DFT results

K2CuNbSe4 (potassium copper niobium selenide) (Fddd, No. 70) / HSE / computed band gap: 2.51 eV
OSb3Se3 (P63/m, No. 176) / r2SCAN+rVV10 / computed band gap: 0.00 eV
B2GaO6Y (R-3, No. 148) / DFT-LDA / computed band gap: 4.97 eV
Br2CaF8 (P4/mcc, No. 124) / r2SCAN+rVV10 / computed band gap: 3.56 eV